- divanadium pentoxide (P4/n): r²SCAN+U unit-cell volume (14 atoms) 177.0 Å³
- MnP-type tungsten monophosphide (Pnma): LDA cell volume 112.5 Å³, number of formula units Z 4